Calculations on B19 IrMo [Pmma, No. 51] (-3% [001] uniaxial strain, lateral dimensions fixed) with MACE-MPA-0 (machine-learned potential) yield a lowest optical phonon at the zone centre (negative if imaginary) of 108.2 cm⁻¹. With PET-OMat-S (machine-learned potential), we obtain for trigonal Ti₂WSiC₄ [P3m1, No. 156] a lowest optical phonon at the zone centre (negative if imaginary) of 82.21 cm⁻¹. With DFT-PBEsol, we obtain for tetragonal Ga₄InCuSe₈ [P4̄2m, No. 111] a lowest optical phonon at the zone centre (negative if imaginary) of 49.58 cm⁻¹, a mean lattice thermal conductivity at 300 K of 5.369 W/(m K), a lattice thermal conductivity across the c axis at 300 K of 5.910 W/(m K), a lattice thermal conductivity along the c axis at 300 K of 4.286 W/(m K) and a mean lattice thermal conductivity at 300 K with a single isotope of each element of 5.466 W/(m K). With MACE-MPA-0 (machine-learned potential), we obtain for triclinic HfSr₄Ge₃O₁₂ [P1̄, No. 2] a lowest optical phonon at the zone centre (negative if imaginary) of 15.65 cm⁻¹.